## Yb4Ir7Sb6 (Im-3m)
PBE results
magnetic moment per atom: 0.04 μB/atom

## As2O3Te2Cl8 (I-4)
r2SCAN+rVV10 results
magnetic moment per atom: 0.00 μB/atom

## CoAuAl2 (Fm-3m), on the lattice of CoCuAl2
r²SCAN results
magnetic moment per atom: 0.24 μB/atom

## defect chalcopyrite magnesium gallium selenide
rev-vdW-DF2 results
magnetic moment per atom: 0.00 μB/atom

## Ta2NbN3 (P-62m)
r²SCAN results
magnetic moment per atom: 0.00 μB/atom

## Hg2P2Se6 (C2/c)
r2SCAN+D4 results
magnetic moment per atom: 0.00 μB/atom

## Al2CrO4 (Imma)
r²SCAN results
magnetic moment per atom: 0.00 μB/atom

## Mg5Pd3Bi (P63/mcm)
PBE results
magnetic moment per atom: 0.00 μB/atom